| Formula | Symmetry | Functional | Work function of the layer [eV] | Layer thickness z_max − z_min from atomic coordinates [Å] | Bulk layer spacing d [Å] | Nearest atom-pair distance across the interlayer gap [Å] |
|---|---|---|---|---|---|---|
| arsenic monoselenide (AsSe) | Pmma | r²SCAN+rVV10 | 4.59 | 3.50 | 6.25 | 3.85 |